Calculated properties

rhombohedral Mg14GeO13 [#166] by r²SCAN => mass per unit volume 3.72 g/cm^3, formation energy with respect to competing phases 38 meV atom⁻¹, E_coh per atom 5.05 eV/atom, D(E_F) 0.02 per eV per atom
HfO2-Al2O3-ZrO2 glass (molar ratio 74.9:17:8.2) by r2SCAN+rVV10 (remark: a learned potential made the glass) => mass density ρ_m 7.759 g/cm^3, modulus of elasticity 155.998 GPa, mean cationic coordination number ⟨CN⟩ 5.899, average distance between bonded atoms 2.041 Å, per-atom formation energy -3.591 eV/atom
Fe2CoRuP2 [Pmc21] by r²SCAN => mass per unit volume 8.18 g/cm^3
tetragonal Li2CdSiTe4 [#121] by r²SCAN => mass per unit volume 4.51 g/cm^3, formation energy with respect to competing phases 4 meV atom⁻¹, E_coh per atom 2.87 eV/atom
rhombohedral Ba6Re2ON6 [#148] by r²SCAN => mass per unit volume 6.48 g/cm^3, formation energy with respect to competing phases 2 meV atom⁻¹, E_coh per atom 5.07 eV/atom, D(E_F) 0.59 per eV per atom
Si2Se3 [Cm] by r2SCAN+rVV10 => mass per unit volume 3.17 g/cm^3, formation energy with respect to competing phases 32 meV atom⁻¹, E_coh per atom 3.97 eV/atom
ZrO2-Al2O3-La2O3 glass (molar ratio 90.1:6.6:3.3) by r2SCAN+rVV10 (remark: a learned potential made the glass) => mass density ρ_m 5.379 g/cm^3, modulus of elasticity 139.884 GPa, mean cationic coordination number ⟨CN⟩ 6.412, average distance between bonded atoms 2.136 Å, per-atom formation energy -3.634 eV/atom
monoclinic TiV5C4N2 [#5] by r²SCAN => mass per unit volume 5.827 g/cm^3, mean NN distance 2.027 Å, cell parameter a 5.089 Å, length of lattice vector b 8.835 Å, c 5.091 Å, β (conventional cell) 109.5 degrees
Na4MnO4 [Cmcm] by r2SCAN+U => mass per unit volume 2.86 g/cm^3, formation energy with respect to competing phases 130 meV atom⁻¹
monoclinic Ti4RuGe [#12] by r²SCAN => mass per unit volume 6.39 g/cm^3, formation energy with respect to competing phases 75 meV atom⁻¹, E_coh per atom 5.37 eV/atom, D(E_F) 0.57 per eV per atom
cubic Li3AsSe4 [#215] by r²SCAN => mass per unit volume 3.586 g/cm^3, mean NN distance 2.416 Å, cell parameter a 5.755 Å, average distance from the Li site to its 4 nearest neighbors 2.548 Å
W2MoSe2S4 [P-6m2] by r2SCAN+rVV10 => mass per unit volume 7.10 g/cm^3
orthorhombic Fe2Ir [#63], no spin by r²SCAN => mass per unit volume 14.67 g/cm^3, E_coh per atom 5.06 eV/atom, D(E_F) 1.168 per eV per atom
amorphous Sb19Se81 by r2SCAN+rVV10 (remark: a learned potential made the glass) => mass density ρ_m 4.686 g/cm^3, average distance between bonded atoms 2.512 Å, per-atom formation energy -0.0264 eV/atom
tetragonal Y2NiRh4P3 [#115] by r²SCAN => mass per unit volume 7.82 g/cm^3
Zr3Tc2Al [P4/mmm] by r²SCAN => mass per unit volume 7.54 g/cm^3, formation energy with respect to competing phases -12 meV atom⁻¹, E_coh per atom 6.03 eV/atom, D(E_F) 0.45 per eV per atom
cubic Ta3Ga [#223] by r²SCAN => mass per unit volume 14.83 g/cm^3, formation energy with respect to competing phases 105 meV atom⁻¹, E_coh per atom 6.76 eV/atom, D(E_F) 1.41 per eV per atom
tetragonal Nb2MoSi2 [#127] by r²SCAN => mass per unit volume 7.32 g/cm^3, formation energy with respect to competing phases 36 meV atom⁻¹, E_coh per atom 6.15 eV/atom, D(E_F) 0.54 per eV per atom
TaCoSi [Pnma] by GGA-PBEsol => mass per unit volume 11.46 g/cm^3, D(E_F) 0.24 per eV per atom
tetragonal VMo5Sn2 [#115] by r²SCAN => mass per unit volume 9.780 g/cm^3, mean NN distance 2.603 Å, cell parameter a 5.088 Å, c 5.037 Å, average distance from the Sn site to its 12 nearest neighbors 2.835 Å
hexagonal Ti6BAs2 [#189] by r²SCAN => mass per unit volume 5.59 g/cm^3, formation energy with respect to competing phases -45 meV atom⁻¹, E_coh per atom 5.33 eV/atom, D(E_F) 0.35 per eV per atom
CsCl-type burnt lime by r²SCAN (remark: elastically unstable) => mass per unit volume 3.81 g/cm^3 [lab value: CaO (cubic, Fm-3m): density = 3.34 g/cm³ (298 K)]
orthorhombic KHg2PSe4 [#23] by r²SCAN => mass per unit volume 5.813 g/cm^3, mean NN distance 2.488 Å, cell parameter a 6.431 Å, c 8.678 Å, average distance from the Hg site to its 2 nearest neighbors 2.745 Å
rhombohedral Hg2Cd3O5 [#160] by r²SCAN => mass per unit volume 7.956 g/cm^3, mean NN distance 2.213 Å, cell parameter a 3.635 Å, c 44.79 Å, average distance from the O site to its 4 nearest neighbors 2.231 Å
monoclinic Sr2Mg3O5 [#12] by r²SCAN => mass per unit volume 4.32 g/cm^3, formation energy with respect to competing phases 76 meV atom⁻¹, E_coh per atom 5.19 eV/atom
orthorhombic ScHfCr4 [#22] by r²SCAN => mass per unit volume 6.96 g/cm^3
MgZn5S4Te2 [Cm] by r²SCAN => mass per unit volume 4.431 g/cm^3, mean NN distance 2.403 Å, cell parameter a 14.89 Å, length of lattice vector b 4.029 Å, c 9.538 Å, β (conventional cell) 105.9 degrees
KBaHgSb [P4/nmm] by r²SCAN => mass per unit volume 5.63 g/cm^3, formation energy with respect to competing phases 8 meV atom⁻¹, E_coh per atom 2.28 eV/atom
rhombohedral Tl2CaS2 [#166] by r2SCAN+rVV10 => mass per unit volume 6.22 g/cm^3, formation energy with respect to competing phases 14 meV atom⁻¹, E_coh per atom 3.85 eV/atom
rhombohedral gold [#166] by GGA-PBEsol => mass per unit volume 19.22 g/cm^3, mean NN distance 2.877 Å, cell parameter a 2.877 Å, c 21.36 Å, average distance from the Au site to its 12 nearest neighbors 2.887 Å [lab value: Au (Fm-3m): density = 19.3 g/cm³ (pure)]
orthorhombic Sn8SSe6Te [#65] by r²SCAN => mass per unit volume 5.979 g/cm^3, mean NN distance 2.985 Å, cell parameter a 8.528 Å, length of lattice vector b 24.16 Å, c 4.268 Å, average distance from the Sn site to its 6 nearest neighbors 3.019 Å
monoclinic PrHfF7 [#4] by r²SCAN => mass per unit volume 4.96 g/cm^3, formation energy with respect to competing phases 27 meV atom⁻¹